Crystal  Symmetry  Method  Result
BiMg2GaO6  R3  r2SCAN  11 component of the elastic stiffness tensor in Voigt notation 293 GPa; 12 component of the elastic stiffness tensor in Voigt notation 118 GPa; 13 component of the elastic stiffness tensor in Voigt notation 96.7 GPa; 33 component of the elastic stiffness tensor in Voigt notation 271 GPa; 44 component of the elastic stiffness tensor in Voigt notation 83.4 GPa; 14 component of the elastic stiffness tensor in Voigt notation 7.6 GPa
Ca2MgCu2  C2/c  r2SCAN  11 component of the elastic stiffness tensor in Voigt notation 65.0 GPa; 12 component of the elastic stiffness tensor in Voigt notation 23.1 GPa; 13 component of the elastic stiffness tensor in Voigt notation 36.0 GPa; 22 component of the elastic stiffness tensor in Voigt notation 64.4 GPa; 23 component of the elastic stiffness tensor in Voigt notation 30.7 GPa; 33 component of the elastic stiffness tensor in Voigt notation 69.3 GPa
Ag2Cu(SeO3)2  C2/m  r2SCAN+rVV10  46 component of the elastic stiffness tensor in Voigt notation -3.5 GPa
Ba8AgGa2  C2/m  r2SCAN  11 component of the elastic stiffness tensor in Voigt notation 19.8 GPa; 12 component of the elastic stiffness tensor in Voigt notation 10.0 GPa; 13 component of the elastic stiffness tensor in Voigt notation 9.5 GPa; 22 component of the elastic stiffness tensor in Voigt notation 26.7 GPa; 23 component of the elastic stiffness tensor in Voigt notation 9.3 GPa; 33 component of the elastic stiffness tensor in Voigt notation 22.6 GPa
Pd2AgSe  Cmcm  r2SCAN  44 component of the elastic stiffness tensor in Voigt notation 36.2 GPa; 55 component of the elastic stiffness tensor in Voigt notation 51.3 GPa; 66 component of the elastic stiffness tensor in Voigt notation 13.9 GPa
KYHP3O10  P-1  r2SCAN  11 component of the elastic stiffness tensor in Voigt notation 120 GPa; 12 component of the elastic stiffness tensor in Voigt notation 30.2 GPa; 13 component of the elastic stiffness tensor in Voigt notation 26.0 GPa; 22 component of the elastic stiffness tensor in Voigt notation 76.6 GPa; 23 component of the elastic stiffness tensor in Voigt notation 23.9 GPa; 33 component of the elastic stiffness tensor in Voigt notation 79.8 GPa
niobium oxytrifluoride  P2_12_12_1  r2SCAN  44 component of the elastic stiffness tensor in Voigt notation 36.9 GPa; 55 component of the elastic stiffness tensor in Voigt notation 35.6 GPa; 66 component of the elastic stiffness tensor in Voigt notation 26.9 GPa
BaCuAg  P-6m2  r2SCAN  11 component of the elastic stiffness tensor in Voigt notation 69.5 GPa; 12 component of the elastic stiffness tensor in Voigt notation 35.4 GPa; 13 component of the elastic stiffness tensor in Voigt notation 27.8 GPa; 33 component of the elastic stiffness tensor in Voigt notation 49.3 GPa; 44 component of the elastic stiffness tensor in Voigt notation 20.7 GPa
Y5Zr  Amm2  r2SCAN  11 component of the elastic stiffness tensor in Voigt notation 81.6 GPa; 12 component of the elastic stiffness tensor in Voigt notation 21.8 GPa; 13 component of the elastic stiffness tensor in Voigt notation 28.9 GPa; 22 component of the elastic stiffness tensor in Voigt notation 90.2 GPa; 23 component of the elastic stiffness tensor in Voigt notation 31.0 GPa; 33 component of the elastic stiffness tensor in Voigt notation 82.7 GPa
ScPt2Si2  C2/m  r2SCAN  11 component of the elastic stiffness tensor in Voigt notation 353 GPa; 12 component of the elastic stiffness tensor in Voigt notation 116 GPa; 13 component of the elastic stiffness tensor in Voigt notation 95.4 GPa; 22 component of the elastic stiffness tensor in Voigt notation 244 GPa; 23 component of the elastic stiffness tensor in Voigt notation 137 GPa; 33 component of the elastic stiffness tensor in Voigt notation 242 GPa
calcium selenate  Cmce  r2SCAN  44 component of the elastic stiffness tensor in Voigt notation 32.3 GPa; 55 component of the elastic stiffness tensor in Voigt notation 39.9 GPa; 66 component of the elastic stiffness tensor in Voigt notation 8.4 GPa
Cu7Ag  P-1  r2SCAN  45 component of the elastic stiffness tensor in Voigt notation 16.2 GPa; 46 component of the elastic stiffness tensor in Voigt notation -8.2 GPa; 56 component of the elastic stiffness tensor in Voigt notation -8.0 GPa
TaTeCl9  P-1  r2SCAN+rVV10  45 component of the elastic stiffness tensor in Voigt notation 1.1 GPa; 46 component of the elastic stiffness tensor in Voigt notation -0.3 GPa; 56 component of the elastic stiffness tensor in Voigt notation -0.3 GPa
Ti5MnIr6  P2/m  r2SCAN  46 component of the elastic stiffness tensor in Voigt notation 12.9 GPa
Bi3O3S  R-3  r2SCAN  15 component of the elastic stiffness tensor in Voigt notation -7.8 GPa
MnWO3F2  Cmcm  r2SCAN+U  44 component of the elastic stiffness tensor in Voigt notation 74.2 GPa; 55 component of the elastic stiffness tensor in Voigt notation 39.3 GPa; 66 component of the elastic stiffness tensor in Voigt notation 35.3 GPa
PdAl4Si  R-3m  r2SCAN  11 component of the elastic stiffness tensor in Voigt notation 149 GPa; 12 component of the elastic stiffness tensor in Voigt notation 100 GPa; 13 component of the elastic stiffness tensor in Voigt notation 57.1 GPa; 33 component of the elastic stiffness tensor in Voigt notation 169 GPa; 44 component of the elastic stiffness tensor in Voigt notation 50.1 GPa; 14 component of the elastic stiffness tensor in Voigt notation -11.0 GPa
Zr3Ru4In  R-3m  r2SCAN  11 component of the elastic stiffness tensor in Voigt notation 307 GPa; 12 component of the elastic stiffness tensor in Voigt notation 130 GPa; 13 component of the elastic stiffness tensor in Voigt notation 140 GPa; 33 component of the elastic stiffness tensor in Voigt notation 302 GPa; 44 component of the elastic stiffness tensor in Voigt notation 96.2 GPa; 14 component of the elastic stiffness tensor in Voigt notation 11.0 GPa
V6CS2  C2/m  r2SCAN  44 component of the elastic stiffness tensor in Voigt notation 116 GPa; 55 component of the elastic stiffness tensor in Voigt notation 118 GPa; 66 component of the elastic stiffness tensor in Voigt notation 131 GPa; 15 component of the elastic stiffness tensor in Voigt notation 15.5 GPa; 25 component of the elastic stiffness tensor in Voigt notation 3.0 GPa; 35 component of the elastic stiffness tensor in Voigt notation -9.8 GPa
SrVO2(PO4)  P2_1/c  r2SCAN  11 component of the elastic stiffness tensor in Voigt notation 88.4 GPa; 12 component of the elastic stiffness tensor in Voigt notation 57.1 GPa; 13 component of the elastic stiffness tensor in Voigt notation 64.0 GPa; 22 component of the elastic stiffness tensor in Voigt notation 180 GPa; 23 component of the elastic stiffness tensor in Voigt notation 66.8 GPa; 33 component of the elastic stiffness tensor in Voigt notation 154 GPa
BeCdSi2P4  I-4  r2SCAN  11 component of the elastic stiffness tensor in Voigt notation 142 GPa; 12 component of the elastic stiffness tensor in Voigt notation 60.2 GPa; 13 component of the elastic stiffness tensor in Voigt notation 65.6 GPa; 33 component of the elastic stiffness tensor in Voigt notation 144 GPa; 44 component of the elastic stiffness tensor in Voigt notation 70.7 GPa; 66 component of the elastic stiffness tensor in Voigt notation 68.6 GPa
Ca2Rh5InP2  P4/mbm  r2SCAN  11 component of the elastic stiffness tensor in Voigt notation 194 GPa; 12 component of the elastic stiffness tensor in Voigt notation 91.8 GPa; 13 component of the elastic stiffness tensor in Voigt notation 104 GPa; 33 component of the elastic stiffness tensor in Voigt notation 260 GPa; 44 component of the elastic stiffness tensor in Voigt notation 66.1 GPa; 66 component of the elastic stiffness tensor in Voigt notation 65.2 GPa
YNiF5  C2/c  r2SCAN+U  44 component of the elastic stiffness tensor in Voigt notation 39.2 GPa; 55 component of the elastic stiffness tensor in Voigt notation 69.3 GPa; 66 component of the elastic stiffness tensor in Voigt notation 22.2 GPa; 15 component of the elastic stiffness tensor in Voigt notation 68.9 GPa; 25 component of the elastic stiffness tensor in Voigt notation -22.6 GPa; 35 component of the elastic stiffness tensor in Voigt notation -21.4 GPa
Ca3Au2Ge4  C2/m  r2SCAN  44 component of the elastic stiffness tensor in Voigt notation 34.2 GPa; 55 component of the elastic stiffness tensor in Voigt notation 39.9 GPa; 66 component of the elastic stiffness tensor in Voigt notation 34.0 GPa; 15 component of the elastic stiffness tensor in Voigt notation -17.7 GPa; 25 component of the elastic stiffness tensor in Voigt notation -20.7 GPa; 35 component of the elastic stiffness tensor in Voigt notation -24.6 GPa
TiNi2Cu  Pmmn  r2SCAN  11 component of the elastic stiffness tensor in Voigt notation 341 GPa; 12 component of the elastic stiffness tensor in Voigt notation 108 GPa; 13 component of the elastic stiffness tensor in Voigt notation 131 GPa; 22 component of the elastic stiffness tensor in Voigt notation 321 GPa; 23 component of the elastic stiffness tensor in Voigt notation 147 GPa; 33 component of the elastic stiffness tensor in Voigt notation 308 GPa
Ta3Nb4W4  C2/m  r2SCAN  11 component of the elastic stiffness tensor in Voigt notation 312 GPa; 12 component of the elastic stiffness tensor in Voigt notation 189 GPa; 13 component of the elastic stiffness tensor in Voigt notation 198 GPa; 22 component of the elastic stiffness tensor in Voigt notation 298 GPa; 23 component of the elastic stiffness tensor in Voigt notation 201 GPa; 33 component of the elastic stiffness tensor in Voigt notation 277 GPa
ZrAgAl  Cmcm  r2SCAN  44 component of the elastic stiffness tensor in Voigt notation 62.9 GPa; 55 component of the elastic stiffness tensor in Voigt notation 96.0 GPa; 66 component of the elastic stiffness tensor in Voigt notation 22.4 GPa
MgNiPdO4  Imma  r2SCAN+U  44 component of the elastic stiffness tensor in Voigt notation 79.0 GPa; 55 component of the elastic stiffness tensor in Voigt notation 70.5 GPa; 66 component of the elastic stiffness tensor in Voigt notation 35.0 GPa
Sc3MnSi3  C2/m  r2SCAN  44 component of the elastic stiffness tensor in Voigt notation 89.4 GPa; 55 component of the elastic stiffness tensor in Voigt notation 62.1 GPa; 66 component of the elastic stiffness tensor in Voigt notation 84.8 GPa; 15 component of the elastic stiffness tensor in Voigt notation -4.4 GPa; 25 component of the elastic stiffness tensor in Voigt notation -6.2 GPa; 35 component of the elastic stiffness tensor in Voigt notation 4.9 GPa
Ba2YScS5  Cmc21  r2SCAN+rVV10  11 component of the elastic stiffness tensor in Voigt notation 93.6 GPa; 12 component of the elastic stiffness tensor in Voigt notation 36.5 GPa; 13 component of the elastic stiffness tensor in Voigt notation 38.3 GPa; 22 component of the elastic stiffness tensor in Voigt notation 122 GPa; 23 component of the elastic stiffness tensor in Voigt notation 34.7 GPa; 33 component of the elastic stiffness tensor in Voigt notation 63.2 GPa
C13H8BrClFNO  P-1  r2SCAN+rVV10  44 component of the elastic stiffness tensor in Voigt notation 7.2 GPa; 55 component of the elastic stiffness tensor in Voigt notation 10.1 GPa; 66 component of the elastic stiffness tensor in Voigt notation 5.7 GPa; 14 component of the elastic stiffness tensor in Voigt notation -2.3 GPa; 15 component of the elastic stiffness tensor in Voigt notation 4.2 GPa; 16 component of the elastic stiffness tensor in Voigt notation -1.4 GPa
Ti2Nb3Mo2  C2/m  r2SCAN  11 component of the elastic stiffness tensor in Voigt notation 215 GPa; 12 component of the elastic stiffness tensor in Voigt notation 148 GPa; 13 component of the elastic stiffness tensor in Voigt notation 161 GPa; 22 component of the elastic stiffness tensor in Voigt notation 217 GPa; 23 component of the elastic stiffness tensor in Voigt notation 140 GPa; 33 component of the elastic stiffness tensor in Voigt notation 238 GPa